Computed values

At the HSE06 level, BaCuV₂O₇ in No. 62 shows a high-frequency dielectric constant ε_∞ of 3.76, a refractive index of 1.94, a birefringence Δn of 0.111, an electronic zero-frequency reflectivity R(0) of 0.102 and an electronic polarisability of 17.7 Å³ per formula unit.

At the r2SCAN level, SrAl2S4 in Cccm shows a high-frequency dielectric constant ε_∞ of 4.21, an ionic permittivity of 3.78, a refractive index of 2.05, a birefringence Δn of 0.100, an electronic zero-frequency reflectivity R(0) of 0.119 and an electronic polarisability of 20.4 Å³ per formula unit.